* Np(PO4)F (space group P21/c): r²SCAN elastic constant C11 267 GPa, elastic constant C12 83.1 GPa, elastic constant C13 44.6 GPa, elastic constant C22 221 GPa, elastic constant C23 82.2 GPa, elastic constant C33 212 GPa
* ScHf2ZrAs4 (space group P2/m): r²SCAN elastic constant C46 39.3 GPa
* Mg2NiGe2 (space group C2/m): r²SCAN elastic constant C46 8.4 GPa
* La3AgAl (space group C2/m): r²SCAN elastic constant C11 74.5 GPa, elastic constant C12 26.5 GPa, elastic constant C13 19.6 GPa, elastic constant C22 53.8 GPa, elastic constant C23 31.7 GPa, elastic constant C33 64.6 GPa
* InSn2Se4 (space group I-42d): r2SCAN+rVV10 elastic constant C11 73.4 GPa, elastic constant C12 26.9 GPa, elastic constant C13 20.3 GPa, elastic constant C33 53.7 GPa, elastic constant C44 10.3 GPa, elastic constant C66 23.1 GPa
* SrSeS2 (space group C2/c): r2SCAN+rVV10 (remark: elastically unstable) elastic constant C44 -6.5 GPa, elastic constant C55 9.0 GPa, elastic constant C66 8.6 GPa, elastic constant C15 -15.1 GPa, elastic constant C25 -2.5 GPa, elastic constant C35 -10.8 GPa
* gamma2-CoZn13: r²SCAN elastic constant C46 -2.3 GPa
* C22H28N2O4 (space group P-1): r2SCAN+rVV10 elastic constant C24 2.3 GPa, elastic constant C25 0.2 GPa, elastic constant C26 -3.0 GPa, elastic constant C34 -0.3 GPa, elastic constant C35 -0.7 GPa, elastic constant C36 0.6 GPa
* SrCa3Hf4O12 (space group Pm): r²SCAN elastic constant C46 -1.1 GPa
* Zr4NbTe4 (space group I4/m): r²SCAN elastic constant C11 91.1 GPa, elastic constant C12 80.1 GPa, elastic constant C13 38.6 GPa, elastic constant C33 123 GPa, elastic constant C44 47.7 GPa, elastic constant C66 35.4 GPa
* BaMo2O2(P2O7)2 (space group P21/c): r2SCAN+U elastic constant C44 33.8 GPa, elastic constant C55 43.7 GPa, elastic constant C66 32.3 GPa, elastic constant C15 -8.8 GPa, elastic constant C25 -2.7 GPa, elastic constant C35 -2.5 GPa
* rubidium chlorochromate (RbCrO3Cl) (space group P21/c): r²SCAN elastic constant C44 7.4 GPa, elastic constant C55 6.0 GPa, elastic constant C66 7.4 GPa, elastic constant C15 2.4 GPa, elastic constant C25 0.2 GPa, elastic constant C35 0.6 GPa
* Y6SiS5 (space group C2/m): r²SCAN elastic constant C44 75.7 GPa, elastic constant C55 75.9 GPa, elastic constant C66 57.1 GPa, elastic constant C15 -25.7 GPa, elastic constant C25 25.0 GPa, elastic constant C35 0.2 GPa
* KOsOBr4 (space group C2/m): r2SCAN+rVV10 elastic constant C44 19.1 GPa, elastic constant C55 12.1 GPa, elastic constant C66 10.2 GPa, elastic constant C15 -2.7 GPa, elastic constant C25 -1.3 GPa, elastic constant C35 -0.3 GPa
* InGa7O12 (space group P-1): r²SCAN elastic constant C24 27.3 GPa, elastic constant C25 2.6 GPa, elastic constant C26 12.3 GPa, elastic constant C34 3.5 GPa, elastic constant C35 -8.8 GPa, elastic constant C36 -14.3 GPa
* Hf2CoCu3Al2 (space group P3m1): r²SCAN elastic constant C11 254 GPa, elastic constant C12 89.0 GPa, elastic constant C13 87.3 GPa, elastic constant C33 260 GPa, elastic constant C44 80.0 GPa, elastic constant C14 5.5 GPa
* Nb4InC2Sb (space group P-6m2): r²SCAN elastic constant C11 285 GPa, elastic constant C12 88.6 GPa, elastic constant C13 127 GPa, elastic constant C33 293 GPa, elastic constant C44 111 GPa
* YbNiO3 perovskite (space group P21/c): r2SCAN+U elastic constant C46 0.1 GPa
* C10H11NO8Zn (space group P21): r2SCAN+rVV10 elastic constant C11 51.9 GPa, elastic constant C12 23.4 GPa, elastic constant C13 35.1 GPa, elastic constant C22 40.9 GPa, elastic constant C23 21.7 GPa, elastic constant C33 66.1 GPa
* Ni3Ge (space group I4/mmm): r²SCAN elastic constant C11 283 GPa, elastic constant C12 169 GPa, elastic constant C13 190 GPa, elastic constant C33 267 GPa, elastic constant C44 105 GPa, elastic constant C66 92.5 GPa
* Ba5YO6 (space group C2/m): r²SCAN elastic constant C44 40.3 GPa, elastic constant C55 44.1 GPa, elastic constant C66 39.0 GPa, elastic constant C15 1.1 GPa, elastic constant C25 -1.2 GPa, elastic constant C35 0.1 GPa
* YMgAu2Al2 (space group P-3m1): r²SCAN elastic constant C11 192 GPa, elastic constant C12 89.8 GPa, elastic constant C13 57.9 GPa, elastic constant C33 105 GPa, elastic constant C44 38.4 GPa, elastic constant C14 -4.6 GPa
* Sr4Al6O12Te (space group I-43m): r²SCAN elastic constant C11 123 GPa, elastic constant C12 69.8 GPa, elastic constant C44 49.8 GPa
* C7H9Cl4Hg2NO (space group P-1): r2SCAN+rVV10 elastic constant C24 -4.5 GPa, elastic constant C25 0.6 GPa, elastic constant C26 -2.3 GPa, elastic constant C34 2.1 GPa, elastic constant C35 0.2 GPa, elastic constant C36 1.5 GPa
* YBi2Cu2O4S2 (space group I4/mmm): r2SCAN+rVV10 elastic constant C11 174 GPa, elastic constant C12 88.8 GPa, elastic constant C13 41.6 GPa, elastic constant C33 101 GPa, elastic constant C44 34.7 GPa, elastic constant C66 75.4 GPa
* RbZn(SO4)Cl (space group P21/c): r²SCAN elastic constant C44 15.1 GPa, elastic constant C55 8.5 GPa, elastic constant C66 14.1 GPa, elastic constant C15 1.9 GPa, elastic constant C25 1.8 GPa, elastic constant C35 7.1 GPa
* HfMoB2 (space group Amm2): r²SCAN elastic constant C44 218 GPa, elastic constant C55 201 GPa, elastic constant C66 233 GPa
* Ni3Ir2Ga3 (space group Cmmm): r²SCAN elastic constant C44 116 GPa, elastic constant C55 108 GPa, elastic constant C66 100 GPa
* La2Nb2N3 (space group C2/m): r²SCAN elastic constant C46 -2.0 GPa
* Ta2VMn (space group P4/mmm): r²SCAN elastic constant C11 358 GPa, elastic constant C12 131 GPa, elastic constant C13 98.2 GPa, elastic constant C44 88.1 GPa, elastic constant C66 80.5 GPa
* NiRh2Ir8 (space group C2/m): r²SCAN elastic constant C44 237 GPa, elastic constant C55 166 GPa, elastic constant C66 232 GPa, elastic constant C15 -31.4 GPa, elastic constant C25 -3.8 GPa, elastic constant C35 32.9 GPa
* MnGa12 (space group Im-3m): r²SCAN elastic constant C11 133 GPa, elastic constant C12 34.2 GPa, elastic constant C44 37.4 GPa